Calculated properties

Formula	Space group	Method	Result
B3 beryllium selenide	-	PET-MAD-S 1.6+D3(BJ) (machine-learned potential)	cell volume V 135.3 Å³; number of formula units Z 4
MgIn2S4	Imma	AM05	cell volume (28 atoms) 618.5 Å³
LaTi2Ga4	I4/mmm	PBEsol	cell volume (Z = 2) 253.0 Å³; volume per atom 18.07 Å³
Sn2Cd2Se3Te	Pm	r2SCAN	cell volume 258.1 Å³; number of formula units Z 1